Simulation summary

| crystal | space group | theory | result |
|---|---|---|---|
| rhombohedral Tl<sub>2</sub>PtNp<sub>3</sub>O<sub>12</sub> | R-3m | HSE06 | calculated minimum direct band gap 2.57 eV |
| orthorhombic Pd<sub>3</sub>Pt<sub>3</sub>Ga<sub>2</sub> | Pmmm | r2SCAN | average net Bader charge per Pd atom -0.12 e; average net Bader charge per Pt atom -0.46 e; average net Bader charge per Ga atom 0.86 e |